DFT results

Calculations on Nb3Co4Cu [I4/mmm] with DFT (PBEsol) yield a N(E) within ~0.2 eV of E_F of 0.799 states/eV per atom, a modulus of rigidity (Hill average) of 81.89 GPa, a Young's modulus (Voigt–Reuss–Hill average) of 219.5 GPa, a stiffness matrix element C11 of 291.3 GPa, a stiffness matrix element C12 of 189.6 GPa and a stiffness matrix element C13 of 196.7 GPa.